1. rhombohedral RbBe₂(BO₃)F₂ [R32]: r²SCAN √⟨u_c²⟩ of O at 298 K 0.159 Å, root mean square atomic displacement (O, ⊥ c, 298 K) 0.064 Å, √⟨u_c²⟩ of F at 298 K 0.121 Å, root mean square atomic displacement (F, ⊥ c, 298 K) 0.148 Å
2. monoclinic KTbGeS₄ [P2₁]: r²SCAN+rVV10 u_rms(K) along a at 298 K 0.174 Å, root-mean-square displacement of potassium atoms along b at 298 K 0.181 Å, √⟨u_c²⟩ of K at 298 K 0.126 Å, u_rms(Tb) along a at 298 K 0.093 Å, root-mean-square displacement of terbium atoms along b at 298 K 0.103 Å, √⟨u_c²⟩ of Tb at 298 K 0.108 Å
3. rhombohedral Au₃SbS₃ [R3c]: r²SCAN √⟨u_c²⟩ of Au at 298 K 0.128 Å, root mean square atomic displacement (Au, ⊥ c, 298 K) 0.146 Å, √⟨u_c²⟩ of Sb at 298 K 0.111 Å, root mean square atomic displacement (Sb, ⊥ c, 298 K) 0.131 Å, √⟨u_c²⟩ of S at 298 K 0.126 Å, root mean square atomic displacement (S, ⊥ c, 298 K) 0.128 Å
4. TiNb3O6 [R-3]: r²SCAN+U √⟨u_c²⟩ of Ti at 298 K 0.060 Å, root mean square atomic displacement (Ti, ⊥ c, 298 K) 0.061 Å, √⟨u_c²⟩ of Nb at 298 K 0.051 Å, root mean square atomic displacement (Nb, ⊥ c, 298 K) 0.054 Å, √⟨u_c²⟩ of O at 298 K 0.074 Å, root mean square atomic displacement (O, ⊥ c, 298 K) 0.072 Å